Simulation summary

Crystal; Space group; Theory; ⟨V_Bader⟩(Y) [Å3]; ⟨V_Bader⟩(Cu) [Å3]; ⟨V_Bader⟩(Te) [Å3]
Y5Cu2Te; I4/mcm; DFT-r2SCAN; 19.7; 30.5; 40.9